DFT results

We ran PBEsol on KIF2 (P63/mmc) and found that its V/N is 25.7 Å³ per atom.